{"compound": "hexagonal Ga2S3", "space_group": "P61", "system": "at 300 K", "method": "r²SCAN", "κL [W/(m·K)]": 6.4, "lattice thermal conductivity κl in the absence of isotopic disorder [W/(m·K)]": 6.5, "lattice thermal conductivity of a polycrystal with 100 nm grains [W/(m·K)]": 3.0, "thermal diffusivity of the lattice [mm²/s]": 3.8, "isochoric heat capacity per unit volume [MJ/(m³ K)]": 1.67, "heat-capacity-weighted phonon–phonon linewidth in per cent of frequency": 1.0}
{"compound": "SrSnP2O8", "space_group": "C2/c", "system": "at 600 K", "method": "r²SCAN", "κL along a [W/(m·K)]": 1.3, "lattice thermal conductivity κl in the b direction [W/(m·K)]": 2.2, "LTC along the c-axis [W/(m·K)]": 1.6}
{"compound": "M'-type TaTbO4", "system": "at 300 K", "method": "r²SCAN", "κL along a [W/(m·K)]": 8.1, "lattice thermal conductivity κl in the b direction [W/(m·K)]": 5.3, "LTC along the c-axis [W/(m·K)]": 8.2}
{"compound": "CaSr4F10", "space_group": "I4/m", "system": "at 600 K", "method": "r²SCAN", "κL [W/(m·K)]": 2.6, "lattice thermal conductivity κl in the absence of isotopic disorder [W/(m·K)]": 2.6, "lattice thermal conductivity of a polycrystal with 100 nm grains [W/(m·K)]": 2.2, "thermal diffusivity of the lattice [mm²/s]": 1.0, "isochoric heat capacity per unit volume [MJ/(m³ K)]": 2.58, "heat-capacity-weighted phonon–phonon linewidth in per cent of frequency": 6.5}
{"compound": "InNbTe2O8", "space_group": "Pca21", "system": "at 300 K", "method": "r²SCAN", "κL [W/(m·K)]": 1.5, "lattice thermal conductivity κl in the absence of isotopic disorder [W/(m·K)]": 1.5, "lattice thermal conductivity of a polycrystal with 100 nm grains [W/(m·K)]": 1.4, "thermal diffusivity of the lattice [mm²/s]": 0.63, "isochoric heat capacity per unit volume [MJ/(m³ K)]": 2.39, "heat-capacity-weighted phonon–phonon linewidth in per cent of frequency": 3.1}
{"compound": "Cr3AgO8", "space_group": "C2/m", "system": "at 300 K", "method": "r²SCAN+U", "κL along a [W/(m·K)]": 2.7, "lattice thermal conductivity κl in the b direction [W/(m·K)]": 3.8, "LTC along the c-axis [W/(m·K)]": 1.5}
{"compound": "BeCdTe2", "space_group": "Pmc21", "system": "at 600 K", "method": "r²SCAN+rVV10", "κL along a [W/(m·K)]": 3.7, "lattice thermal conductivity κl in the b direction [W/(m·K)]": 2.7, "LTC along the c-axis [W/(m·K)]": 2.8}
{"compound": "V4SrNa2O12", "space_group": "P4/nbm", "system": "at 300 K", "method": "r²SCAN", "κL along a [W/(m·K)]": 1.7, "lattice thermal conductivity κl in the b direction [W/(m·K)]": 1.7, "LTC along the c-axis [W/(m·K)]": 1.7}
{"compound": "Mo4Bi2BaO16", "space_group": "C2/c", "system": "at 300 K", "method": "r²SCAN", "κL along a [W/(m·K)]": 1.3, "lattice thermal conductivity κl in the b direction [W/(m·K)]": 1.2, "LTC along the c-axis [W/(m·K)]": 0.88}
{"compound": "CaB6O10", "space_group": "P21/c", "system": "at 300 K", "method": "r²SCAN", "κL along a [W/(m·K)]": 1.5, "lattice thermal conductivity κl in the b direction [W/(m·K)]": 2.8, "LTC along the c-axis [W/(m·K)]": 1.8}
{"compound": "CoPr2BaS5", "space_group": "I4/mcm", "system": "at 600 K", "method": "r²SCAN", "κL [W/(m·K)]": 0.85, "lattice thermal conductivity κl in the absence of isotopic disorder [W/(m·K)]": 0.85, "lattice thermal conductivity of a polycrystal with 100 nm grains [W/(m·K)]": 0.76, "thermal diffusivity of the lattice [mm²/s]": 0.50, "isochoric heat capacity per unit volume [MJ/(m³ K)]": 1.72, "heat-capacity-weighted phonon–phonon linewidth in per cent of frequency": 7.3}
{"compound": "stannite ZnCu2GeS4", "space_group": "I-42m", "system": "at 600 K", "method": "r²SCAN", "κL [W/(m·K)]": 4.0, "lattice thermal conductivity κl in the absence of isotopic disorder [W/(m·K)]": 4.0, "lattice thermal conductivity of a polycrystal with 100 nm grains [W/(m·K)]": 2.3, "thermal diffusivity of the lattice [mm²/s]": 1.8, "isochoric heat capacity per unit volume [MJ/(m³ K)]": 2.18, "heat-capacity-weighted phonon–phonon linewidth in per cent of frequency": 5.5}
{"compound": "AlBa2GeP", "space_group": "P21/m", "system": "at 300 K", "method": "r²SCAN+rVV10", "κL along a [W/(m·K)]": 1.4, "lattice thermal conductivity κl in the b direction [W/(m·K)]": 3.8, "LTC along the c-axis [W/(m·K)]": 1.5}
{"compound": "Ru2Ba5O10", "space_group": "C2221", "system": "at 300 K", "method": "r²SCAN", "κL [W/(m·K)]": 1.1, "lattice thermal conductivity κl in the absence of isotopic disorder [W/(m·K)]": 1.1, "lattice thermal conductivity of a polycrystal with 100 nm grains [W/(m·K)]": 0.97, "thermal diffusivity of the lattice [mm²/s]": 0.51, "isochoric heat capacity per unit volume [MJ/(m³ K)]": 2.13, "heat-capacity-weighted phonon–phonon linewidth in per cent of frequency": 4.9}
{"compound": "Ba3YIrO6", "space_group": "R-3c", "system": "at 600 K", "method": "r²SCAN", "κL along a [W/(m·K)]": 2.3, "lattice thermal conductivity κl in the b direction [W/(m·K)]": 2.3, "LTC along the c-axis [W/(m·K)]": 4.2}
{"compound": "AuAgBaGeS4", "space_group": "C2", "system": "at 300 K", "method": "r²SCAN+rVV10", "κL along a [W/(m·K)]": 0.98, "lattice thermal conductivity κl in the b direction [W/(m·K)]": 0.91, "LTC along the c-axis [W/(m·K)]": 1.3}